First-principles data

When triclinic C20H40CoN4O12 (space group P-1) is calculated with r²SCAN+rVV10, the Vzz at the Co nucleus is -10.9 ×10²¹ V/m², the EFG asymmetry (Co) is 0.72, the Co NQCC (absolute value) is 110 MHz and the highest nuclear quadrupole resonance frequency of cobalt is 22.4 MHz.